Computed values

Within r2SCAN+rVV10, C9H10N4S2 (P-1) is found to have a K/μ of 2.30, a speed of sound (longitudinal) of 3.42 km s⁻¹, a shear wave velocity of 1.79 km s⁻¹, a v_m of 2.00 km s⁻¹, a characteristic Debye temperature Θ of 274 K and a minimum lattice thermal conductivity of 0.82 W/m-K.
LaMn2Ga2 (I4/mmm) was studied in DFT-HSE06 (remark: not the ground state), where its lowest q = 0 optical phonon frequency ν_opt (minus sign if imaginary) equals 103.2 cm-1.
Ti2CuZn (P4/mmm) was studied in DFT-r2SCAN, where its optical absorption per unit volume of a small spherical particle in water between 400 and 700 nm equals 18 μm²/μm³ and its optical absorption per unit volume of a small spherical particle in water between 700 and 1350 nm equals 5.4 μm²/μm³.
Within DFT-r2SCAN, K2LiVAs2 (Ibam) is found to have a T_Curie of 239 K, a mean-field transition temperature T_MF of 1380 K, a Curie–Weiss temperature of 1380 K and a spin-wave bandwidth of 843 meV.
CaAuIn2 (Cmcm) was studied in DFT-r2SCAN, where its Au 5d orbital occupancy per atom equals 9.6, its band center ε_5d − E_F of occupied Au states equals -5.14 eV, its In 5s orbital occupancy per atom equals 1.3, its band center ε_5s − E_F of occupied In states equals -5.78 eV, its In 5p orbital occupancy per atom equals 2.5 and its band center ε_5p − E_F of occupied In states equals -2.90 eV.
Ca4As2HI (R-3m) was studied in r2SCAN+SOC, where its electron effective mass equals 0.59 m₀.
Within r2SCAN+U, Bi2Cu(SeO3)4 (P21/c) is found to have a calculated bandgap energy of 2.24 eV.
Within DFT-r2SCAN, 8H-zinc monosulfide (-1.2% (10-10) biaxial strain) is found to have a lowest q = 0 optical phonon frequency ν_opt (minus sign if imaginary) of 33.27 cm-1.
Cs2CeGe3O9 (P63/m) was studied in DFT-r2SCAN, where its distance to the convex hull equals 0.0 meV/atom, its crystal binding energy relative to isolated atoms equals 5.13 eV/atom and its ρ equals 4.69 g/cc.
Within r2SCAN+rVV10, boron arsenide (110) on Ca3GeO(121) is found to have a W_sep of 0.928 J/m² and a shortest film–substrate distance of 2.87 Å.
Within DD-RSH-CAM, rhombohedral tetraaluminium tricarbide is found to have a calculated smallest vertical gap relative to the band gap E_g, both from DD-RSH-CAM of 0.74 eV.
alpha-trizinc diphosphide was studied in DFT-r2SCAN, where its nearest-neighbour bond length d(Zn–P) equals 2.32 Å.
Au2CuAl (P4/mmm) was studied in DFT (LDA), where its elastic modulus C13 equals 166.2 GPa, its elastic modulus C33 equals 179.1 GPa, its elastic modulus C44 equals 73.06 GPa, its ν_VRH equals 0.412, its longitudinal sound speed in the polycrystalline material equals 3.956 km s⁻¹ and its transverse sound velocity v_t of the polycrystalline aggregate equals 1.529 km s⁻¹.
Within DFT-r2SCAN, Hf3ZrPt4 (Pm) is found to have a real permittivity ε′ at 633 nm of 6.4 and an ε″(633 nm) of 19.
Within DFT-r2SCAN, Fe2CoNi2Pt (P4/mmm) is found to have a mean atomic volume of 12.0 A^3/atom.
BaAg2Al4 (Cmmm) was studied in DFT-r2SCAN, where its C44 equals 44.0 GPa, its C55 equals 23.1 GPa and its C66 equals 38.5 GPa.